1. hexagonal YIrB (space group #187): DFT-r2SCAN states at the Fermi level per eV per atom of its element (Y 4d) 0.91, states at the Fermi level per eV per atom of its element (Ir 5d) 0.61, states at the Fermi level per eV per atom of its element (B 2p) 0.43